First-principles data

| Compound | Symmetry | Functional | Result |
|---|---|---|---|
| Hf2AuNiCu2In2 | P-4m2 | GGA-PBEsol | conventional cell volume (8 atoms) 130.5 Å³ |
| PbLaO | P4/nmm | r²SCAN | unit cell volume 145.6 Å³; number of atoms in the cell 6 |
| W4Mo3 | I4/mmm | r²SCAN | cell volume 221.8 Å³; number of atoms in the cell 14 |
| Rh3Mg2In | P-3m1 | MS1 | cell volume V (Z = 1) 91.71 Å³; volume per atom 15.28 Å³ |
| Cu2Ga2TeS3 | C2 | r2SCAN+rVV10 | unit cell volume 324.8 Å³; number of formula units Z 2 |
| barium ditelluride | I4/mcm | GGA-PBEsol | cell volume V 446.7 Å³; number of atoms in the cell 12 |
| MgZnAl4O8 | Cm | r²SCAN | volume of the unit cell 272.1 Å³; number of atoms in the cell 28 |
| PdNiSi2 | Pmc21 | MACE-MPA-0 (machine-learned potential) | unit cell volume 107.1 Å³; number of atoms in the cell 8 |
| C15 ZrMo2 | - | revPBE+D3 | unit-cell volume (Z = 8) 421.4 Å³ |
| Sb2S2BrI | Pmn21 | PET-OMat-S+D3(BJ) (machine-learned potential) | cell volume 330.0 Å³; number of formula units Z 2 |
| InGaAlP3 | P3m1 | PET-OMat-S (machine-learned potential) | volume of the unit cell 135.8 Å³; number of formula units Z 1 |
| SrIn2Se4 | Fddd | r2SCAN+rVV10 | cell volume V (Z = 32) 6525 Å³ |